formula, space group, measured, theory, result
D8m Cr₅Si₃, -, density 5.84 g/cm³ (tetragonal), r²SCAN, energy above hull 26 meV/atom; cohesive energy 4.12 eV/atom; states at Fermi level 0.53 per eV per atom; unenhanced Sommerfeld coefficient 10.00 mJ/(mol K²); density 5.86 g/cm³
Li5Tl2, R-3m, -, r²SCAN, energy above hull 0.0 meV/atom; cohesive energy 1.99 eV/atom; states at Fermi level 0.33 per eV per atom; unenhanced Sommerfeld coefficient 5.39 mJ/(mol K²); density 5.68 g/cm³; formation energy with spin-orbit coupling -0.304 eV/atom
K₂TlAs, Pbcm, -, r2SCAN+rVV10, energy above hull 0.0 meV/atom; cohesive energy 2.25 eV/atom; states at Fermi level 0.15 per eV per atom; unenhanced Sommerfeld coefficient 1.44 mJ/(mol K²); density 4.61 g/cm³; formation energy with spin-orbit coupling -0.444 eV/atom
Sc₆Ga₂N, Fm3̄m, -, r²SCAN, energy above hull 67 meV/atom; cohesive energy 4.68 eV/atom; states at Fermi level 0.88 per eV per atom; unenhanced Sommerfeld coefficient 18.72 mJ/(mol K²); density 4.16 g/cm³